First-principles data

Within PET-OMAD-S (machine-learned potential), HfTiS4 (Pc, #7) is found to have a cell volume of 221.7 Å³ and a number of formula units Z of 2.
La2IrRhB2N2 (P-4m2, #115) was studied in PET-OMAD-S (machine-learned potential), where its volume of the unit cell (Z = 1) equals 111.4 Å³.
Within r2SCAN+rVV10, MgCdZnTeSe2 (Pm) is found to have a unit cell volume of 331.3 Å³, a number of formula units Z of 2 and a volume per atom of 27.61 Å³.
Co3PdSi8 (Cmmm) was studied in GFN1-xTB (tight binding), where its conventional cell volume equals 345.4 Å³ and its number of atoms in the cell equals 24.
LaPdAu (Cmcm) was studied in r2SCAN, where its unit cell volume (Z = 4) equals 276.4 Å³.
Nb3TiN3 (Immm, #71) was studied in SevenNet-l3i5 (machine-learned potential), where its volume of the unit cell (14 atoms) equals 165.8 Å³.
SrHfNi2Sb2 (R3m, #160) was studied in PBE, where its cell volume V (hexagonal axes, Z = 3) equals 404.5 Å³.
Within PBEsol, K2Sn2O3 (I213, #199) is found to have a unit cell volume (Z = 4) of 575.0 Å³.
Within r2SCAN+SOC, Ag5ZnAs (P4/mmm, #123) is found to have a cell volume (7 atoms) of 127.6 Å³.
NiAu (R-3m) was studied in MS-B86bl, where its unit cell volume (hexagonal axes, 6 atoms) equals 85.55 Å³ and its volume per atom equals 14.26 Å³.
MgFeCrO4 (P4122, #91) was studied in r2SCAN+U, where its unit-cell volume (28 atoms) equals 289.0 Å³ and its volume per atom equals 10.32 Å³.
Within PBEsol, K3GaH6 (Fm-3m, #225) is found to have a unit-cell volume (Z = 4) of 601.8 Å³ and a volume per atom of 15.04 Å³.
Within PBEsol, Sn5STe4 (R-3m) is found to have a cell volume (hexagonal axes, 30 atoms) of 882.1 Å³ and a volume per atom of 29.40 Å³.
Cs2HfI6 (caesium hafnium iodide) (Fm-3m, #225) was studied in PBE, where its unit-cell volume equals 1731 Å³ and its number of atoms in the cell equals 36.
Within r2SCAN+SOC, MoAs (molybdenum monoarsenide) (Cmcm, #63) is found to have a unit cell volume (Z = 12) of 380.2 Å³ and a volume per atom of 15.84 Å³.
Within MACE-MPA-0+D3(BJ) (machine-learned potential), BaCaHfSnO6 (F-43m, #216) is found to have a volume of the unit cell of 557.0 Å³ and a number of formula units Z of 4.